Computed values

Crystal & Space group & Theory & Magnetic moment [μB/formula unit] \\
\hline
magnesium hydroxide chloride & P63mc, hexagonal & rev-vdW-DF2 & 0.00 \\
calcium chromium sulfide (CaCr2S4) & Pnma, orthorhombic & r2SCAN & 0.00 \\
lithium strontium aluminum fluoride & P-31c, trigonal & PBE & 0.00 \\
Co7Ga intermetallic & Fm-3m, cubic & r2SCAN+rVV10 & 11.87 \\